compound; symmetry; theory; remark; result
LaNi12B6; Cmc21; r2SCAN0; -; net magnetic moment 0.81 μB/formula unit
monoclinic AlSb7O19; C2; r²SCAN; -; total magnetic moment per formula unit 0.00 μB
monoclinic lead(II) tellurite; P21/m; rev-vdW-DF2; -; net moment 0.00 μB/formula unit
trigonal SnMn2F6; P-31m; GGA-PBEsol; other calculations of this phase find no net moment; net moment per formula unit 10.00 μB
monoclinic FePtNi; C2; HSE03; -; total magnetic moment 4.50 μB/formula unit
KHg2-type SrAl2; -; r²SCAN; -; magnetic moment 0.00 μB per formula unit
trigonal tungstic oxide; P31c; r2SCAN+D4; -; total spin moment 0.00 μB per formula unit
ZnV2Te4; C2/m; HSE12; another spin order may be lower; total magnetic moment 4.01 μB per formula unit
tetragonal CaFeIrP2; I-4m2; r²SCAN; -; total spin moment 0.00 μB per formula unit
monoclinic carborundum; P21; r²SCAN; -; magnetic moment per formula unit 0.00 μB
rhombohedral NaZn4N3; R-3m; r2SCANh; -; net moment per formula unit 0.00 μB
monoclinic CuC6O4N6H4; C2/m; r2SCAN+rVV10; -; total spin moment 0.00 μB per formula unit
tetragonal Si2CTe; P-421m; r²SCAN; -; total magnetization 0.00 μB per formula unit
tetragonal LiYCu2O4; I41/a; r²SCAN; -; magnetic moment 0.00 μB/formula unit
trigonal LiBe2NOF6; P3121; r2SCAN+D3; -; net magnetic moment 0.00 μB per formula unit
trigonal LiPbGaF6; P-31c; r²SCAN; -; net magnetisation per formula unit 0.00 Bohr magnetons